- double perovskite Sr2AlTaO6 [Fm-3m]: r²SCAN (remark: with most of the surface rearranged) elongation of the equilibrium shape 1, flatness of the equilibrium shape 1, mean surface energy of the equilibrium shape 1.466 J/m², formation energy of a 5 nm particle -3.237 eV per atom, sphericity of the equilibrium shape 0.96
- Fe5Ni2 [I4/mmm]: r²SCAN elongation of the equilibrium shape 1, flatness of the equilibrium shape 1.05, mean surface energy of the equilibrium shape 2.428 J/m², formation energy of a 5 nm particle 0.189 eV per atom, sphericity of the equilibrium shape 0.97
- NbMoInB2 [Pmmn]: r²SCAN+rVV10 elongation of the equilibrium shape 1.07, flatness of the equilibrium shape 4.55, share of the equilibrium shape on its main form of face 71 %, mean surface energy of the equilibrium shape 1.01 J/m², formation energy of a 5 nm particle -0.378 eV per atom, sphericity of the equilibrium shape 0.62
- La3Ni4Ga2 [C2/m]: r²SCAN+rVV10 elongation of the equilibrium shape 1.16, flatness of the equilibrium shape 1.04, share of the equilibrium shape on its main form of face 21 %, mean surface energy of the equilibrium shape 1.253 J/m², formation energy of a 5 nm particle -0.288 eV per atom, sphericity of the equilibrium shape 0.94
- LiMg7 [P-6m2]: r²SCAN elongation of the equilibrium shape 1, flatness of the equilibrium shape 1.01, share of the equilibrium shape on its main form of face 46 %, mean surface energy of the equilibrium shape 0.69 J/m², formation energy of a 5 nm particle 0.104 eV per atom, sphericity of the equilibrium shape 0.93
- Hf4PdCu [Cmmm]: r²SCAN elongation of the equilibrium shape 1.01, flatness of the equilibrium shape 1.1, mean surface energy of the equilibrium shape 1.926 J/m², formation energy of a 5 nm particle -0.039 eV per atom, sphericity of the equilibrium shape 0.95
- ScGeO [P4/nmm]: r²SCAN+rVV10 elongation of the equilibrium shape 1.01, flatness of the equilibrium shape 1, share of the equilibrium shape on its main form of face 65 %, mean surface energy of the equilibrium shape 1.11 J/m², formation energy of a 5 nm particle -2.155 eV per atom, sphericity of the equilibrium shape 0.91
- Hf4N [Pm-3m]: r²SCAN elongation of the equilibrium shape 1, flatness of the equilibrium shape 1, share of the equilibrium shape on its main form of face 54 %, mean surface energy of the equilibrium shape 1.933 J/m², formation energy of a 5 nm particle -0.481 eV per atom, sphericity of the equilibrium shape 0.93
- DyRu2Si2 [I4/mmm]: r²SCAN elongation of the equilibrium shape 1, flatness of the equilibrium shape 1.482, share of the equilibrium shape on its main form of face 41 %, mean surface energy of the equilibrium shape 2.01 J/m², formation energy of a 5 nm particle -0.714 eV per atom, sphericity of the equilibrium shape 0.93
- Ta5GaSn2 [I4/mcm]: r²SCAN elongation of the equilibrium shape 1, flatness of the equilibrium shape 1.12, share of the equilibrium shape on its main form of face 32.2 %, mean surface energy of the equilibrium shape 1.95 J/m², formation energy of a 5 nm particle 0.130 eV per atom, sphericity of the equilibrium shape 0.97
- CaTl2Bi [P4/mmm]: r²SCAN+rVV10 elongation of the equilibrium shape 1, flatness of the equilibrium shape 1.265, mean surface energy of the equilibrium shape 0.55 J/m², formation energy of a 5 nm particle -0.316 eV per atom, sphericity of the equilibrium shape 0.92
- Y4TeSe3 [P63/mmc]: r²SCAN elongation of the equilibrium shape 1.04, flatness of the equilibrium shape 1, mean surface energy of the equilibrium shape 0.76 J/m², formation energy of a 5 nm particle -1.755 eV per atom, sphericity of the equilibrium shape 0.94, share of the equilibrium shape on {0001} 3.7 %
- Na5InC12(BH4)2 [P3m1]: r²SCAN+rVV10 elongation of the equilibrium shape 1, share of the equilibrium shape on its main form of face 81 %